Computed values

According to r2SCAN, a random alloy of YN0.233S0.767 (Fm-3m) has an average Y–N nearest-neighbor distance of 2.52 Å and an average Y–S nearest-neighbor distance of 2.76 Å. At the r2SCAN level, a random solid solution of Co0.5Mn0.5Si (P2_13) shows a mean separation between nearest-neighbor cobalt atoms of 2.73 Å, an average Co–Mn nearest-neighbor distance of 2.76 Å, an average Co–Si nearest-neighbor distance of 2.38 Å, a mean separation between nearest-neighbor manganese atoms of 2.72 Å and an average Mn–Si nearest-neighbor distance of 2.41 Å. At the r2SCAN level, a random solid solution of WMo (25% Mo) (Im-3m) shows a mean separation between nearest-neighbor tungsten atoms of 2.74 Å, an average W–Mo nearest-neighbor distance of 2.74 Å and a mean separation between nearest-neighbor molybdenum atoms of 2.74 Å. According to r2SCAN, a random alloy of Ba0.246Ca0.754O (Fm-3m, #225) has an average Ba–O nearest-neighbor distance of 2.64 Å and an average Ca–O nearest-neighbor distance of 2.46 Å. According to r²SCAN+rVV10, a random alloy of Cu0.25Ag0.75InTe2 (I-42d) has an average Cu–Te nearest-neighbor distance of 2.59 Å and an average Ag–Te nearest-neighbor distance of 2.77 Å. According to r²SCAN+rVV10, a random solid solution of Pt0.943Po0.057S2 (P-3m1) has an average Pt–S nearest-neighbor distance of 2.39 Å and an average Po–S nearest-neighbor distance of 2.67 Å. At the r2SCAN level, a random solid solution of RuSi0.733Zr0.267 (Pm-3m) shows an average Ru–Si nearest-neighbor distance of 2.58 Å and an average Ru–Zr nearest-neighbor distance of 2.68 Å. At the r²SCAN+rVV10 level, a random alloy of ZnSn0.125Si0.875As2 (I-42d) shows an average Sn–As nearest-neighbor distance of 2.57 Å and an average Si–As nearest-neighbor distance of 2.37 Å. At the r²SCAN+U level, a random solid solution of Cr0.75Ru0.25O2 (P4_2/mnm) shows an average Cr–O nearest-neighbor distance of 1.93 Å and an average Ru–O nearest-neighbor distance of 1.93 Å. At the r2SCAN level, a random solid solution of La0.467Y0.533Ir3B2 (P6/mmm) shows an average Y–B nearest-neighbor distance of 3.17 Å. At the r²SCAN+rVV10 level, a random solid solution of Hf0.733Ti0.267S3 (P2_1/m) shows an average Hf–S nearest-neighbor distance of 2.61 Å and an average Ti–S nearest-neighbor distance of 2.54 Å. At the r2SCAN level, a random solid solution of Zr0.25Lu0.75Ge2 (Cmcm) shows an average Zr–Ge nearest-neighbor distance of 2.94 Å and an average Lu–Ge nearest-neighbor distance of 2.97 Å. At the r²SCAN+U level, a random solid solution of LuV0.25Co0.75O3 (Pnma) shows an average V–O nearest-neighbor distance of 1.97 Å and an average Co–O nearest-neighbor distance of 1.95 Å. At the r²SCAN+U level, a random solid solution of CaV0.75Rh0.25O3 (Pnma) shows an average V–O nearest-neighbor distance of 1.92 Å and an average Rh–O nearest-neighbor distance of 2.02 Å. At the r2SCAN level, a random alloy of Mg0.625Zn0.375SiN2 (Pna21) shows an average Mg–N nearest-neighbor distance of 2.08 Å and an average Zn–N nearest-neighbor distance of 2.06 Å. According to r²SCAN+U, a random solid solution of LaV0.5Y0.5O3 (Pnma) has an average V–O nearest-neighbor distance of 2.06 Å and an average Y–O nearest-neighbor distance of 2.23 Å. At the r²SCAN+rVV10 level, a random solid solution of Pb0.933Rh0.067Se (Fm-3m) shows an average Pb–Se nearest-neighbor distance of 3.07 Å and an average Rh–Se nearest-neighbor distance of 2.71 Å. At the r²SCAN+rVV10 level, a random solid solution of HgMgS (25.5% Hg) (F-43m) shows an average Hg–S nearest-neighbor distance of 2.55 Å and an average Mg–S nearest-neighbor distance of 2.44 Å. At the r2SCAN level, a random alloy of Ti0.25Zr0.75Si2 (Cmcm) shows an average Ti–Si nearest-neighbor distance of 2.74 Å and an average Zr–Si nearest-neighbor distance of 2.79 Å.